{"compound": "Ta3NbRu3Co", "space_group": "Amm2, no. 38", "system": "+1.5% [100]/[001] shear strain", "method": "r²SCAN", "avg. NN distance rNN [angstrom]": 2.601, "distance from tantalum to the closest atom in its first coordination shell [angstrom]": 2.495, "maximum first-shell bond length around tantalum [angstrom]": 3.188}
{"compound": "Ba2OTe", "space_group": "P4/nmm, no. 129", "system": "(001)-plane biaxial strain: -3%, cell clamped out of plane", "method": "HSE06", "avg. NN distance rNN [angstrom]": 2.746, "distance from barium to the closest atom in its first coordination shell [angstrom]": 2.436, "maximum first-shell bond length around barium [angstrom]": 2.623}
{"compound": "CuBiOTe", "space_group": "P4/nmm, no. 129", "system": "uniaxial strain ∥ [100]: +1.5%, transverse dimensions constant", "method": "r²SCAN", "avg. NN distance rNN [angstrom]": 2.500, "distance from oxygen to the closest atom in its first coordination shell [angstrom]": 2.350, "maximum first-shell bond length around oxygen [angstrom]": 2.368}
{"compound": "PbZn3S4", "space_group": "R3m, no. 160", "system": "in the PbZn3Se4 lattice", "method": "r²SCAN", "avg. NN distance rNN [angstrom]": 2.485, "mean first-shell distance ⟨R⟩ for the S site [angstrom]": 2.455}
{"compound": "Na2LiPSe4", "space_group": "I-4, no. 82", "system": "(100) surface plane, thickness t = 10.7 Å", "method": "HSE06", "avg. NN distance rNN [angstrom]": 2.441, "slab thickness d between the centres of the outermost atoms [angstrom]": 9.631, "minimum atomic pair distance r_min [angstrom]": 2.176}
{"compound": "Mo2RhNi", "space_group": "Pmmm, no. 47", "system": "(110) surface plane, thickness t = 6.6 Å", "method": "r²SCAN", "avg. NN distance rNN [angstrom]": 2.564, "slab thickness d between the centres of the outermost atoms [angstrom]": 4.354, "minimum atomic pair distance r_min [angstrom]": 2.475}
{"compound": "Pd3TaTeSe7", "space_group": "Pm", "system": "+2.4% uniaxial strain along [001], other dimensions held", "method": "r2SCAN+D3(BJ)", "avg. NN distance rNN [angstrom]": 2.526, "distance from palladium to the closest atom in its first coordination shell [angstrom]": 2.487}
{"compound": "Ag3SH2", "space_group": "Immm, no. 71", "system": "in the Ag3SF2 lattice", "method": "r²SCAN", "avg. NN distance rNN [angstrom]": 2.120, "⟨dNN⟩ (H site, 4-fold coordination) [angstrom]": 2.227}
{"compound": "FrRbAg2Te2", "space_group": "P-3m1", "system": "on the lattice of FrKAg2Te2", "method": "HSE06", "avg. NN distance rNN [angstrom]": 3.147, "⟨dNN⟩ (Rb site, 12-fold coordination) [angstrom]": 3.747}
{"compound": "ZrGeO4", "space_group": "I41/amd", "system": "(110) surface, 11.9 Å film", "method": "HSE06", "avg. NN distance rNN [angstrom]": 1.810, "slab thickness d between the centres of the outermost atoms [angstrom]": 11.40, "minimum atomic pair distance r_min [angstrom]": 1.728}
{"compound": "Cd3O2S", "space_group": "Cc", "system": "(010) surface, 17.0 Å film", "method": "HSE06", "avg. NN distance rNN [angstrom]": 2.222, "slab thickness d between the centres of the outermost atoms [angstrom]": 15.76, "minimum atomic pair distance r_min [angstrom]": 2.073}
{"compound": "SiSbTe3", "space_group": "R-3, no. 148", "system": "2D sheet, 1-layer slab", "method": "r2SCAN+D3(BJ)", "avg. NN distance rNN [angstrom]": 2.591, "vertical height h between the lowest and highest atoms [angstrom]": 3.923, "a [angstrom]": 7.190}